InGa₃As₂Sb₂ in P3m1
functional: PW91
volume of the conventional unit cell: 227.1 Å³
number of formula units Z: 1

SiAsCl in Pnnm
functional: r²SCAN+D4
volume of the conventional unit cell (Z = 4): 292.6 Å³
volume per atom: 24.38 Å³

Be₉Sc₂N₈ in P6₃/mmc
functional: r2SCAN meta-GGA
volume of the unit cell: 295.3 Å³
number of atoms in the cell: 38
volume per atom: 7.770 Å³

BeCdSn₂P₄ in I-4
functional: RPBE
unit cell volume: 377.7 Å³
number of formula units Z: 2

Fe2PdPtTe8 in C2/m
functional: PET-OMat-S (machine-learned potential)
unit cell volume: 589.0 Å³
number of formula units Z: 2
volume per atom: 24.54 Å³

LiRhS₂ in P-3m1
functional: r2SCAN meta-GGA
unit cell volume (4 atoms): 63.00 Å³

In6Al7 in R-3m
functional: r2SCAN meta-GGA
cell volume V (hexagonal axes, Z = 3): 814.3 Å³

CaAuSb in P6₃mc
functional: BEEF-vdW
volume of the unit cell: 157.8 Å³
number of formula units Z: 2